At the r²SCAN level, WPt2Cu (space group P4/mmm, tetragonal) shows a rigidity modulus of 112 GPa, a Young's modulus of 291 GPa, a Poisson's ratio of 0.31, a calculated density of 18.4 g/cc, a bulk modulus (K) of 249 GPa and a universal anisotropy index A^U of 0.64.

According to r²SCAN, MoPd12In3 (space group P4/mmm, tetragonal) has a mean-field transition temperature TMF of 137 K, a θCW of 137 K and a spin wave (SW) bandwidth WSW of 212 meV.

At the r2SCAN+rVV10 level, YTe2S (space group Cmcm, orthorhombic) shows an ωp of 6.77 eV, a r.m.s. Fermi speed of 17.5 ×10⁵ m/s, a ρ0λ product of 18.8 ×10⁻¹⁶ Ω m², a minimum plasma frequency of 0.31 eV, a maximum plasma frequency of 8.48 eV and a product of bulk resistivity and mean free path (ρ0λ) along the optimal axis of 12.1 ×10⁻¹⁶ Ω m².

At the PBEsol+DMFT level, a neutral nickel vacancy (V_Ni) (6-fold site) in W4Ni9 (space group R-3m, rhombohedral) (52 atoms/cell) shows a largest paramagnetic-state d-shell local moment at long times of 0.160 Bohr magnetons and a max. d-shell μ_inst of 1.060 Bohr magnetons.

According to r2SCAN + spin-orbit coupling, conduction-band electrons in In2Te2S (space group C2/m, monoclinic) has a Seebeck coefficient at 600 K and a carrier concentration of 1e+18 cm⁻³ of -561 uV/K, a Seebeck coefficient at 600 K and a carrier concentration of 1e+19 cm⁻³ of -365 uV/K, a Seebeck coefficient at 600 K and a carrier concentration of 1e+20 cm⁻³ of -188 uV/K and a Seebeck coefficient at 600 K and a carrier concentration of 1e+21 cm⁻³ of -75 uV/K.

According to r²SCAN, Ba3Pt8Zn (space group R3m) has a rigidity modulus of 30.8 GPa, a Young's modulus of 84.6 GPa, a Poisson's ratio of 0.38, a calculated density of 13.9 g/cc, a bulk modulus (K) of 113 GPa and a universal anisotropy index A^U of 1.2.

At the r2SCAN+U level, BaNpTiO6 (space group P-31c, trigonal) shows an energy above the ground-state hull of 49 meV/atom and a calculated density of 5.92 g/cc.

At the rMS-RPBEl level, CdHg2ZnTe3S (space group Cm, monoclinic) (remark: doubtful: it includes the strain energy of another functional's geometry) shows an E_f of -0.29 eV atom⁻¹.

At the r2SCAN+U level, NiHf2O5 (space group P-1) shows an E_f of -3.19 eV atom⁻¹.

At the r2SCAN+U+rVV10 level, K6FeCl8 (space group Immm, orthorhombic) shows a Vzz(Fe) of 20.7 ×10²¹ V/m² and a (Vxx − Vyy)/Vzz at the Fe site of 0.06.

At the r²SCAN level, SrHg4Cd (0001) (space group P-6, hexagonal) shows a surface energy of 0.54 J/m^2.

At the r²SCAN level, Co10B3Sb (space group Fm-3m, cubic) shows a magnetic moment of 0.76 μB/atom.

At the r²SCAN level, BaRuAuP (space group P4/nmm) shows a minimum ruthenium–phosphorus bond distance d_min of 2.32 angstrom, a closest Au–Au contact distance of 2.85 angstrom and a minimum barium–phosphorus bond distance d_min of 3.37 angstrom.

At the r²SCAN level, SrCaTi2O6 (space group Pmc2_1, orthorhombic) (evaluated at temperature T = 300 K) shows a lattice thermal conductivity along the a axis of 3.8 W/mK, a b-direction phonon thermal conductivity kph of 3.1 W/mK and a c-axis lattice thermal conductivity of 3.4 W/mK.

At the r²SCAN level, Sn2SbO6 (space group P42/mnm) shows a lowest of the three principal plasma energies of 2.45 eV, a middle principal plasma frequency normalised by the highest of 1, a solar-weighted absorptance of a planar surface of 74 %, a visible light transmission (VLT) at 10 nm film thickness of 79 %, a plasmonic FOM (−Re ε/Im ε) at 633 nm of 0.00 and a reflectance (633 nm) of 16 %.

According to the study of a defect (r2SCAN, against HSE06's band edges), oxygen in an interstitial position (O_i) in CdZn3Se4 (space group P-43m, cubic) has a formation energy of the defect with the Fermi level at mid-gap, under growth conditions that favour it of 1.79 eV and an energy to form the interstitial from its elemental reservoir at a mid-gap Fermi level of 0.22 eV.

At the r²SCAN level, Y2PtGe (space group P2_1/m, monoclinic) shows a number of 4d electrons per yttrium atom in filled states of 1.9, a centre of gravity of the occupied Y 4d states with respect to the Fermi energy of -2.50 eV, a number of 5d electrons per platinum atom in filled states of 9.0, a centre of gravity of the occupied Pt 5d states with respect to the Fermi energy of -3.60 eV, a number of 4s electrons per germanium atom in filled states of 1.4 and a centre of gravity of the occupied Ge 4s states with respect to the Fermi energy of -8.56 eV.

According to MACE-MPA-0 (machine-learned potential), Ag2AuTlTiTe4 (space group P-42m, tetragonal) has a minimum optical phonon frequency ω_min at the Γ point (imaginary modes negative) of 17.96 cm⁻¹.

According to r2SCAN+rVV10, Rb2CdCl2F2 (space group I4/mmm, tetragonal) has a vibrational free energy at 50 K of 26 meV/atom, a vibrational free energy at 100 K of 21 meV/atom, a vibrational free energy at 200 K of -2 meV/atom, a vibrational free energy at 298 K of -36 meV/atom, a vibrational free energy at 600 K of -185 meV/atom and a vibrational free energy at 1000 K of -441 meV/atom.

At the r2SCAN + spin-orbit coupling level, InS (space group P-6m2, hexagonal) shows an undoped Seebeck coefficient at 900 K in the density-of-states scattering model of -674 uV/K.

At the r²SCAN level, Y2Ir4AlSi3 (space group P-4m2, tetragonal) (remark: metallic, and in good metals electrons carry most of the heat) shows a K/μ of 3.24, a vl of 5.01 km s⁻¹, a transverse sound velocity of 2.34 km s⁻¹, a mean sound velocity vm of 2.64 km s⁻¹, a Debye temperature θD of 307 K and a minimum lattice thermal conductivity κ_min of 0.82 W/mK.

According to r2SCAN+rVV10, Fr2Mg2S3 (space group C2/m, monoclinic) has a Vzz(Fr) of -23.8 ×10²¹ V/m², a (Vxx − Vyy)/Vzz at the Fr site of 0.61, a Vzz(Mg) of 0.88 ×10²¹ V/m², a (Vxx − Vyy)/Vzz at the Mg site of 0.99, an unsigned quadrupole coupling constant (QCC) of Mg of 4.23 MHz and a position of the highest-frequency peak in the magnesium NQR spectrum of 1.12 MHz.

According to r²SCAN, Ti2FePt (space group P4/mmm, tetragonal) has a magnitude of the spin contribution to the titanium magnetic moment in the presence of SOC of 0.51 Bohr magnetons and a magnitude of the spin contribution to the iron magnetic moment in the presence of SOC of 2.06 Bohr magnetons.

At the r2SCAN+rVV10 level, InAlTe3 (space group Cc, monoclinic) shows a mean phonon frequency ⟨ω⟩ for In atoms of 114 cm⁻¹, a mean phonon frequency ⟨ω⟩ for Al atoms of 276 cm⁻¹ and a mean phonon frequency ⟨ω⟩ for Te atoms of 99 cm⁻¹.

According to HSE06 + spin-orbit coupling, conduction-band electrons in Na3BeAlSi2O8 (space group P2_12_12, orthorhombic) has a Seebeck coefficient at 900 K and a carrier concentration of 1e+18 cm⁻³ of -546 uV/K, a Seebeck coefficient at 900 K and a carrier concentration of 1e+19 cm⁻³ of -349 uV/K and a Seebeck coefficient at 900 K and a carrier concentration of 1e+20 cm⁻³ of -165 uV/K.

At the r2SCAN+rVV10 with HSE06 band edges level, the B6O (01-12)/TiO2 (112) (I4_1/amd) heterojunction shows a valence band lineup (B6O measured from TiO2) of 2.99 eV and a conduction band lineup (B6O measured from TiO2) of 2.20 eV.

According to r2SCAN+rVV10 with HSE06 band edges, Pt (100) on ZnSnSb2 (100) (remark: this method failed a lab check: a barrier's change between two metals on one substrate) has an electron Schottky barrier of 0.617 eV and a hole Schottky barrier of -0.255 eV.

According to r²SCAN, Cu2AuPS4 (space group I-42m) has a NLO coefficient d_powder of 28.4 pm/V, a maximum second-order NLO coefficient d for co-polarized fundamental and SH waves of 38.7 pm/V and a Miller's ratio of 0.043 pm/V.

At the DFT-LDA level, BaSrGa2F10 (space group C2, monoclinic) (remark: doubtful: it includes the strain energy of another functional's geometry) shows an E_f of -3.47 eV atom⁻¹.

According to r²SCAN, BiP3O9 (space group C2221) has an ωLO,max of 1352 cm⁻¹.

According to r2SCAN+rVV10, C10H22Cl4N2Pt (space group P2_1/c, monoclinic) has an E_coh with spin-orbit coupling of 4.13 eV atom⁻¹.

According to r2SCAN+rVV10 with HSE06 band edges, the NbS2–SnS monolayer interface (remark: this method failed a lab check: a barrier's change between two contacts, against spectra) has an electron Schottky barrier of 1.89 eV and a hole Schottky barrier of 0.244 eV.